Mg3Fe2O7 (Cmc21) / r²SCAN+U / modulus of rigidity (G) 78 GPa / Young's modulus (Y) 202 GPa
Cs2NaInH6 (Fm-3m) / r2SCAN / modulus of rigidity (G) 17.0 GPa / Young's modulus (Y) 41.1 GPa / Poisson's ratio ν 0.21 / theoretical density 3.92 g/cm3 / bulk modulus −V(∂P/∂V) 23.5 GPa / elastic anisotropy index Aᵁ 0.65